PdPt3Si4 (Amm2) | MACE-MPA-0 (machine-learned potential) | conventional cell volume: 229.7 Å³ | number of atoms in the cell: 16 | volume per atom: 14.36 Å³
Fe2IrO6 (Pnn2) | r2SCAN+U | conventional cell volume: 196.9 Å³ | number of atoms in the cell: 18